Simulation summary

At the r2SCAN level, Ca$_4$Ga$_2$Ge$_5$ (P2/m, no. 10) shows a real relative permittivity (n² − k²) at 633 nm of 3.7 and an absorptive part ε$_2$ of the complex permittivity for 633 nm light of 18.

According to r2SCAN+rVV10, Ba4TiSb4 (P42/nmc) has a K/G of 2.11, a longitudinal acoustic velocity of 3.34 km s⁻¹, a shear wave velocity of 1.80 km s⁻¹, an average speed of sound of 2.01 km s⁻¹, a Debye characteristic temperature of 175 K and a minimum phonon thermal conductivity of 0.33 W m⁻¹ K⁻¹.

At the r2SCAN+rVV10 level, La2ZrTe5 (Pnma) shows a m$_h$* (∥ c) of 0.30 mₑ, a hole effective mass along b of 0.37 mₑ and a m$_h$* (∥ a) of 0.82 mₑ.

According to r2SCAN, HfTi3Zn4 (I4/mmm) (remark: without LO-TO splitting) has a highest Γ-point phonon frequency of 282 cm^-1.